DFT results

When holes in CaHfSiO5 in C2/c, no. 15 is calculated with r2SCAN with spin–orbit coupling, the Seebeck coefficient at 600 K (doping 1e+18 per cm³) is 768 μV/K, the Seebeck coefficient at 600 K (doping 1e+19 per cm³) is 570 μV/K, the Seebeck coefficient at 600 K (doping 1e+20 per cm³) is 371 μV/K and the Seebeck coefficient at 600 K (doping 1e+21 per cm³) is 170 μV/K.
We ran r2SCAN with spin–orbit coupling on holes in MoO3-II in P21/m and found that its Seebeck coefficient at 600 K (doping 1e+18 per cm³) is 746 μV/K, its Seebeck coefficient at 600 K (doping 1e+19 per cm³) is 548 μV/K, its Seebeck coefficient at 600 K (doping 1e+20 per cm³) is 349 μV/K and its Seebeck coefficient at 600 K (doping 1e+21 per cm³) is 155 μV/K.
We ran HSE06 with spin–orbit coupling on holes in Hf3ZrO8 in P1 and found that its Seebeck coefficient at 600 K (doping 1e+18 per cm³) is 760 μV/K, its Seebeck coefficient at 600 K (doping 1e+19 per cm³) is 562 μV/K, its Seebeck coefficient at 600 K (doping 1e+20 per cm³) is 367 μV/K and its Seebeck coefficient at 600 K (doping 1e+21 per cm³) is 193 μV/K.
When electrons in RbCd4As3 in R-3m, no. 166 is calculated with r2SCAN with spin–orbit coupling (remark: The undoped crystal's own electrons and holes change the coefficient by 10 μV/K or more up to 10¹⁹ per cm³ at 300 K, up to 10¹⁹ at 600 K and up to 10¹⁹ at 900 K, and the second set's often at heavier doping and lower temperature too. Those values hang on the gap, and on giving electrons and holes the same relaxation time. r2SCAN usually makes a gap too narrow), the Seebeck coefficient at 600 K (doping 1e+18 per cm³) is -81 μV/K, the Seebeck coefficient at 600 K (doping 1e+19 per cm³) is -92 μV/K and the Seebeck coefficient at 600 K (doping 1e+20 per cm³) is -44 μV/K.
We ran r2SCAN with spin–orbit coupling on electrons in Nowotny–Juza LiMgAs and found that its Seebeck coefficient at 600 K (doping 1e+18 per cm³) is -532 μV/K, its Seebeck coefficient at 600 K (doping 1e+19 per cm³) is -336 μV/K, its Seebeck coefficient at 600 K (doping 1e+20 per cm³) is -154 μV/K and its Seebeck coefficient at 600 K (doping 1e+21 per cm³) is -44 μV/K.
When holes in Y4Te3Se2S2 in C2/m, no. 12 is calculated with HSE06 with spin–orbit coupling, the Seebeck coefficient at 600 K (doping 1e+18 per cm³) is 723 μV/K, the Seebeck coefficient at 600 K (doping 1e+19 per cm³) is 524 μV/K, the Seebeck coefficient at 600 K (doping 1e+20 per cm³) is 327 μV/K and the Seebeck coefficient at 600 K (doping 1e+21 per cm³) is 131 μV/K.
When electrons in SrYO(BO3) in Pnma, no. 62 is calculated with r2SCAN with spin–orbit coupling, the Seebeck coefficient at 600 K (doping 1e+18 per cm³) is -516 μV/K, the Seebeck coefficient at 600 K (doping 1e+19 per cm³) is -321 μV/K, the Seebeck coefficient at 600 K (doping 1e+20 per cm³) is -146 μV/K and the Seebeck coefficient at 600 K (doping 1e+21 per cm³) is -59 μV/K.
We ran r2SCAN with spin–orbit coupling on holes in BaSrAuP in F-43m, no. 216 (remark: The undoped crystal's own electrons and holes change the coefficient by 10 μV/K or more up to 10¹⁹ per cm³ at 900 K, and the second set's often at heavier doping and lower temperature too. Those values hang on the gap, and on giving electrons and holes the same relaxation time. r2SCAN usually makes a gap too narrow. HSE06 gives these bands a gap of 0.91 eV) and found that its Seebeck coefficient at 600 K (doping 1e+18 per cm³) is 657 μV/K, its Seebeck coefficient at 600 K (doping 1e+19 per cm³) is 467 μV/K, its Seebeck coefficient at 600 K (doping 1e+20 per cm³) is 278 μV/K and its Seebeck coefficient at 600 K (doping 1e+21 per cm³) is 129 μV/K.
We ran r2SCAN with spin–orbit coupling on holes in Pd3Bi2S2 in C2/m, no. 12 (remark: The undoped crystal's own electrons and holes change the coefficient by 10 μV/K or more up to 10²¹ per cm³ at 300 K, up to 10²¹ at 600 K and up to 10²¹ at 900 K, and the second set's often at heavier doping and lower temperature too. Those values, of which some even have their sign reversed, hang on the overlap, and on giving electrons and holes the same relaxation time. r2SCAN can close a real gap. HSE06 gives these bands no gap) and found that its Seebeck coefficient at 600 K (doping 1e+18 per cm³) is -12 μV/K, its Seebeck coefficient at 600 K (doping 1e+19 per cm³) is -12 μV/K, its Seebeck coefficient at 600 K (doping 1e+20 per cm³) is -12 μV/K and its Seebeck coefficient at 600 K (doping 1e+21 per cm³) is -18 μV/K.
When holes in Ca3GeO in Pnma, no. 62 is calculated with HSE06 with spin–orbit coupling, the Seebeck coefficient at 600 K (doping 1e+18 per cm³) is 474 μV/K, the Seebeck coefficient at 600 K (doping 1e+19 per cm³) is 286 μV/K, the Seebeck coefficient at 600 K (doping 1e+20 per cm³) is 137 μV/K and the Seebeck coefficient at 600 K (doping 1e+21 per cm³) is 51 μV/K.
We ran HSE06 with spin–orbit coupling on electrons in CsGa3 in I-4m2 and found that its Seebeck coefficient at 600 K (doping 1e+18 per cm³) is -99 μV/K, its Seebeck coefficient at 600 K (doping 1e+19 per cm³) is -334 μV/K, its Seebeck coefficient at 600 K (doping 1e+20 per cm³) is -175 μV/K and its Seebeck coefficient at 600 K (doping 1e+21 per cm³) is -66 μV/K.
When electrons in Sr2IrTaO6 in C2/m, no. 12 is calculated with r2SCAN with spin–orbit coupling, the Seebeck coefficient at 600 K (doping 1e+18 per cm³) is -677 μV/K, the Seebeck coefficient at 600 K (doping 1e+19 per cm³) is -479 μV/K, the Seebeck coefficient at 600 K (doping 1e+20 per cm³) is -283 μV/K and the Seebeck coefficient at 600 K (doping 1e+21 per cm³) is -104 μV/K.
We ran r2SCAN with spin–orbit coupling on electrons in tetragonal perovskite BaTiO3 and found that its Seebeck coefficient at 600 K (doping 1e+18 per cm³) is -627 μV/K, its Seebeck coefficient at 600 K (doping 1e+19 per cm³) is -429 μV/K, its Seebeck coefficient at 600 K (doping 1e+20 per cm³) is -236 μV/K and its Seebeck coefficient at 600 K (doping 1e+21 per cm³) is -69 μV/K.
We ran r2SCAN with spin–orbit coupling on electrons in BeSiSb2 in I-42d (remark: The undoped crystal's own electrons and holes change the coefficient by 10 μV/K or more up to 10¹⁸ per cm³ at 600 K and up to 10¹⁹ at 900 K, and the second set's often at heavier doping and lower temperature too. Those values, of which some even have their sign reversed, hang on the gap, and on giving electrons and holes the same relaxation time. r2SCAN usually makes a gap too narrow. HSE06 gives these bands a gap of 0.73 eV) and found that its Seebeck coefficient at 600 K (doping 1e+18 per cm³) is -339 μV/K, its Seebeck coefficient at 600 K (doping 1e+19 per cm³) is -332 μV/K, its Seebeck coefficient at 600 K (doping 1e+20 per cm³) is -164 μV/K and its Seebeck coefficient at 600 K (doping 1e+21 per cm³) is -70 μV/K.
When electrons in Ca7NbSi2N9 in P21/m, no. 11 is calculated with HSE06 with spin–orbit coupling, the Seebeck coefficient at 600 K (doping 1e+18 per cm³) is -563 μV/K, the Seebeck coefficient at 600 K (doping 1e+19 per cm³) is -366 μV/K, the Seebeck coefficient at 600 K (doping 1e+20 per cm³) is -179 μV/K and the Seebeck coefficient at 600 K (doping 1e+21 per cm³) is -37 μV/K.
We ran r2SCAN with spin–orbit coupling on electrons in Ca2ZnWN4 in Pmn21, no. 31 and found that its Seebeck coefficient at 600 K (doping 1e+18 per cm³) is -682 μV/K, its Seebeck coefficient at 600 K (doping 1e+19 per cm³) is -484 μV/K, its Seebeck coefficient at 600 K (doping 1e+20 per cm³) is -285 μV/K and its Seebeck coefficient at 600 K (doping 1e+21 per cm³) is -96 μV/K.
We ran HSE06 with spin–orbit coupling on electrons in paraelectric BaAl2O4 and found that its Seebeck coefficient at 600 K (doping 1e+18 per cm³) is -480 μV/K, its Seebeck coefficient at 600 K (doping 1e+19 per cm³) is -285 μV/K and its Seebeck coefficient at 600 K (doping 1e+20 per cm³) is -116 μV/K.
We ran r2SCAN with spin–orbit coupling on holes in Ag2HgSiSe3S in Cm (remark: The undoped crystal's own electrons and holes change the coefficient by 10 μV/K or more up to 10¹⁸ per cm³ at 600 K and up to 10¹⁹ at 900 K, and the second set's often at heavier doping and lower temperature too. Those values, of which some even have their sign reversed, hang on the gap, and on giving electrons and holes the same relaxation time. r2SCAN usually makes a gap too narrow. HSE06 gives these bands a gap of 1.21 eV) and found that its Seebeck coefficient at 600 K (doping 1e+18 per cm³) is 620 μV/K, its Seebeck coefficient at 600 K (doping 1e+19 per cm³) is 442 μV/K, its Seebeck coefficient at 600 K (doping 1e+20 per cm³) is 254 μV/K and its Seebeck coefficient at 600 K (doping 1e+21 per cm³) is 105 μV/K.
We ran r2SCAN with spin–orbit coupling on holes in Ba2PN3 in P-1, no. 2 and found that its Seebeck coefficient at 600 K (doping 1e+18 per cm³) is 760 μV/K, its Seebeck coefficient at 600 K (doping 1e+19 per cm³) is 562 μV/K, its Seebeck coefficient at 600 K (doping 1e+20 per cm³) is 364 μV/K and its Seebeck coefficient at 600 K (doping 1e+21 per cm³) is 168 μV/K.
We ran r2SCAN with spin–orbit coupling on electrons in Ta2Ru3Sn2 in R3m, no. 160 (remark: The undoped crystal's own electrons and holes change the coefficient by 10 μV/K or more up to 10¹⁸ per cm³ at 600 K and up to 10¹⁹ at 900 K, and the second set's often at heavier doping and lower temperature too. Those values hang on the gap, and on giving electrons and holes the same relaxation time. HSE06 gives these bands a gap of 0.84 eV) and found that its Seebeck coefficient at 600 K (doping 1e+18 per cm³) is -337 μV/K, its Seebeck coefficient at 600 K (doping 1e+19 per cm³) is -352 μV/K, its Seebeck coefficient at 600 K (doping 1e+20 per cm³) is -175 μV/K and its Seebeck coefficient at 600 K (doping 1e+21 per cm³) is -68 μV/K.
When holes in NaSr3Be3(BO3)3F4 in R3m is calculated with r2SCAN with spin–orbit coupling, the Seebeck coefficient at 600 K (doping 1e+18 per cm³) is 695 μV/K, the Seebeck coefficient at 600 K (doping 1e+19 per cm³) is 497 μV/K, the Seebeck coefficient at 600 K (doping 1e+20 per cm³) is 302 μV/K and the Seebeck coefficient at 600 K (doping 1e+21 per cm³) is 119 μV/K.
When holes in CuGeSiP3 in Cm is calculated with HSE06 with spin–orbit coupling, the Seebeck coefficient at 600 K (doping 1e+18 per cm³) is 64 μV/K, the Seebeck coefficient at 600 K (doping 1e+19 per cm³) is 344 μV/K, the Seebeck coefficient at 600 K (doping 1e+20 per cm³) is 186 μV/K and the Seebeck coefficient at 600 K (doping 1e+21 per cm³) is 36 μV/K.
When electrons in Ca5Al2P6 in Pbam, no. 55 is calculated with HSE06 with spin–orbit coupling, the Seebeck coefficient at 600 K (doping 1e+18 per cm³) is -561 μV/K, the Seebeck coefficient at 600 K (doping 1e+19 per cm³) is -365 μV/K, the Seebeck coefficient at 600 K (doping 1e+20 per cm³) is -179 μV/K and the Seebeck coefficient at 600 K (doping 1e+21 per cm³) is -33 μV/K.
We ran r2SCAN with spin–orbit coupling on electrons in trirutile Li2TiF6 (remark: The electrons are so heavy that they may hop rather than move in bands, which the calculation assumes) and found that its Seebeck coefficient at 600 K (doping 1e+18 per cm³) is -927 μV/K, its Seebeck coefficient at 600 K (doping 1e+19 per cm³) is -729 μV/K, its Seebeck coefficient at 600 K (doping 1e+20 per cm³) is -530 μV/K and its Seebeck coefficient at 600 K (doping 1e+21 per cm³) is -332 μV/K.
When electrons in Ag2TiF6 in P42/mnm, no. 136 is calculated with HSE06 with spin–orbit coupling (remark: The electrons are so heavy that they may hop rather than move in bands, which the calculation assumes), the Seebeck coefficient at 600 K (doping 1e+18 per cm³) is -789 μV/K, the Seebeck coefficient at 600 K (doping 1e+19 per cm³) is -591 μV/K, the Seebeck coefficient at 600 K (doping 1e+20 per cm³) is -393 μV/K and the Seebeck coefficient at 600 K (doping 1e+21 per cm³) is -200 μV/K.
We ran HSE06 with spin–orbit coupling on holes in Li3LaBi2 in P-3m1, no. 164 and found that its Seebeck coefficient at 600 K (doping 1e+18 per cm³) is -16 μV/K, its Seebeck coefficient at 600 K (doping 1e+19 per cm³) is -12 μV/K, its Seebeck coefficient at 600 K (doping 1e+20 per cm³) is 34 μV/K and its Seebeck coefficient at 600 K (doping 1e+21 per cm³) is 41 μV/K.
We ran r2SCAN with spin–orbit coupling on holes in La3CuSnS7 in P63, no. 173 and found that its Seebeck coefficient at 600 K (doping 1e+18 per cm³) is 690 μV/K, its Seebeck coefficient at 600 K (doping 1e+19 per cm³) is 491 μV/K, its Seebeck coefficient at 600 K (doping 1e+20 per cm³) is 294 μV/K and its Seebeck coefficient at 600 K (doping 1e+21 per cm³) is 103 μV/K.
We ran r2SCAN with spin–orbit coupling on holes in ZrRhBi in F-43m (remark: The undoped crystal's own electrons and holes change the coefficient by 10 μV/K or more up to 10¹⁸ per cm³ at 900 K, and the second set's often at heavier doping and lower temperature too. Those values hang on the gap, and on giving electrons and holes the same relaxation time. HSE06 gives these bands a gap of 1.25 eV) and found that its Seebeck coefficient at 600 K (doping 1e+18 per cm³) is 613 μV/K, its Seebeck coefficient at 600 K (doping 1e+19 per cm³) is 416 μV/K, its Seebeck coefficient at 600 K (doping 1e+20 per cm³) is 228 μV/K and its Seebeck coefficient at 600 K (doping 1e+21 per cm³) is 96 μV/K.
We ran r2SCAN with spin–orbit coupling on electrons in Cu2B2Se3S in C2, no. 5 and found that its Seebeck coefficient at 600 K (doping 1e+18 per cm³) is -523 μV/K, its Seebeck coefficient at 600 K (doping 1e+19 per cm³) is -330 μV/K, its Seebeck coefficient at 600 K (doping 1e+20 per cm³) is -173 μV/K and its Seebeck coefficient at 600 K (doping 1e+21 per cm³) is -71 μV/K.
We ran HSE06 with spin–orbit coupling on electrons in Rb2CuCl3 in Pnma and found that its Seebeck coefficient at 600 K (doping 1e+18 per cm³) is -473 μV/K, its Seebeck coefficient at 600 K (doping 1e+19 per cm³) is -279 μV/K and its Seebeck coefficient at 600 K (doping 1e+20 per cm³) is -115 μV/K.
We ran HSE06 with spin–orbit coupling on holes in gamma-Y2Si2O7 and found that its Seebeck coefficient at 600 K (doping 1e+18 per cm³) is 772 μV/K, its Seebeck coefficient at 600 K (doping 1e+19 per cm³) is 573 μV/K, its Seebeck coefficient at 600 K (doping 1e+20 per cm³) is 377 μV/K and its Seebeck coefficient at 600 K (doping 1e+21 per cm³) is 193 μV/K.
We ran r2SCAN with spin–orbit coupling on holes in SbSBr in Pnma and found that its Seebeck coefficient at 600 K (doping 1e+18 per cm³) is 712 μV/K, its Seebeck coefficient at 600 K (doping 1e+19 per cm³) is 514 μV/K, its Seebeck coefficient at 600 K (doping 1e+20 per cm³) is 322 μV/K and its Seebeck coefficient at 600 K (doping 1e+21 per cm³) is 161 μV/K.